Computed values

When F-43m InP(110) on Cmcm InBr(010) is calculated with r2SCAN+rVV10, the work of separation is 0.457 J/m², the shortest distance across is 2.61 Å and the interface dipole is 0.724 eV.
When CuO₁₅V₆ (P1) is calculated with r2SCAN+U, the elastic constant (C24) is 19.6 GPa, the elastic constant (C25) is -4.7 GPa, the elastic constant (C26) is 6.4 GPa, the elastic constant (C34) is -3.7 GPa, the elastic constant (C35) is -2.0 GPa and the elastic constant (C36) is 3.4 GPa.